First-principles data

r2SCAN predicts that Ga1 La1 Ni1 Rh1 Sb1 in #129 has a (ρλ)_max (worst transport axis) of 26.2 ×10⁻¹⁶ Ω m². r2SCAN gives La2 Pd1 Pt2 Sn3 Yb1 in #38 a (ρλ)_max (worst transport axis) of 47.1 ×10⁻¹⁶ Ω m². r2SCAN gives Y3Pt3InSn2 in Amm2 a (ρλ)_max (worst transport axis) of 45.5 ×10⁻¹⁶ Ω m². r2SCAN gives Ir2InSi in P2/m a (ρλ)_max (worst transport axis) of 19.5 ×10⁻¹⁶ Ω m². r2SCAN gives Ga1 Sb5 Ti10 in #97 a (ρλ)_max (worst transport axis) of 31.2 ×10⁻¹⁶ Ω m² and a current spin polarization of 4 %. r2SCAN gives Au1 In2 Pd2 in #127 a (ρλ)_max (worst transport axis) of 14.4 ×10⁻¹⁶ Ω m². r2SCAN predicts that La1 Ni10 Sc1 in #47 has a (ρλ)_max (worst transport axis) of 15.1 ×10⁻¹⁶ Ω m² and a current spin polarization of 9 %. r2SCAN predicts that Al3 Ir1 Y4 in #25 has a (ρλ)_max (worst transport axis) of 71.7 ×10⁻¹⁶ Ω m² and a current spin polarization of 4 %. r2SCAN gives Y5As4S in Immm a (ρλ)_max (worst transport axis) of 38.3 ×10⁻¹⁶ Ω m². r2SCAN gives Fe4 Ir1 V1 in #12 a (ρλ)_max (worst transport axis) of 11.7 ×10⁻¹⁶ Ω m² and a current spin polarization of -4 %. r2SCAN gives Au3 Ba2 In4 Pd1 in #115 a (ρλ)_max (worst transport axis) of 27.4 ×10⁻¹⁶ Ω m². r2SCAN predicts that MnFe3Al2 in Cmmm has a (ρλ)_max (worst transport axis) of 18.8 ×10⁻¹⁶ Ω m² and a current spin polarization of 42 %. r²SCAN+rVV10 predicts that Ag1 Ba2 Se3 in #63 has a (ρλ)_max (worst transport axis) of 93.4 ×10⁻¹⁶ Ω m². r2SCAN gives Co1 Cr1 Mn2 N1 in #123 a (ρλ)_max (worst transport axis) of 22.3 ×10⁻¹⁶ Ω m² and a current spin polarization of 29 %. r2SCAN gives Ir2 Zn1 Zr1 in #123 a (ρλ)_max (worst transport axis) of 24.8 ×10⁻¹⁶ Ω m². r2SCAN gives B4 Co1 Ta1 in #191 a (ρλ)_max (worst transport axis) of 31.6 ×10⁻¹⁶ Ω m². r2SCAN gives Ca2 Pt1 Zn6 in #164 a (ρλ)_max (worst transport axis) of 15.8 ×10⁻¹⁶ Ω m². r2SCAN gives Al1 In1 Ni2 Pd2 Zr2 in #115 a (ρλ)_max (worst transport axis) of 13.1 ×10⁻¹⁶ Ω m². r2SCAN predicts that Al3 Sc2 Y3 in #71 has a (ρλ)_max (worst transport axis) of 36.7 ×10⁻¹⁶ Ω m². r2SCAN gives Ga2 Rh7 Sr3 in #166 a (ρλ)_max (worst transport axis) of 43.0 ×10⁻¹⁶ Ω m². r2SCAN predicts that Ni9 Sn1 V2 in #123 has a (ρλ)_max (worst transport axis) of 46.9 ×10⁻¹⁶ Ω m² and a current spin polarization of 14 %. r2SCAN predicts that Bi1 Ge1 Sc4 Se2 in #10 has a (ρλ)_max (worst transport axis) of 27.3 ×10⁻¹⁶ Ω m². r2SCAN predicts that Ti5MnSb2 in I4/mcm has a (ρλ)_max (worst transport axis) of 31.3 ×10⁻¹⁶ Ω m² and a current spin polarization of -42 %. r2SCAN predicts that B1 C2 Ta4 in #63 has a (ρλ)_max (worst transport axis) of 24.0 ×10⁻¹⁶ Ω m². r2SCAN predicts that Cu2 Ge1 Si1 Y1 in #107 has a (ρλ)_max (worst transport axis) of 17.9 ×10⁻¹⁶ Ω m². r2SCAN gives Co1 Fe3 Ni2 in #65 a (ρλ)_max (worst transport axis) of 10.3 ×10⁻¹⁶ Ω m² and a current spin polarization of 77 %. r2SCAN predicts that Al3 Rh1 Sn2 Y3 in #189 has a (ρλ)_max (worst transport axis) of 34.4 ×10⁻¹⁶ Ω m². r2SCAN predicts that La3 Ni3 Zn1 in #63 has a (ρλ)_max (worst transport axis) of 28.7 ×10⁻¹⁶ Ω m². r2SCAN gives Ag1 Au6 Mg5 in #71 a (ρλ)_max (worst transport axis) of 12.1 ×10⁻¹⁶ Ω m². r2SCAN predicts that Ge1 Pd3 in #63 has a (ρλ)_max (worst transport axis) of 14.3 ×10⁻¹⁶ Ω m². r²SCAN+rVV10 predicts that Ru2TeSe3 in Pm has a (ρλ)_max (worst transport axis) of 203 ×10⁻¹⁶ Ω m². r2SCAN gives Ca5 Pd2 Sn1 in #140 a (ρλ)_max (worst transport axis) of 33.8 ×10⁻¹⁶ Ω m² and a current spin polarization of -4 %.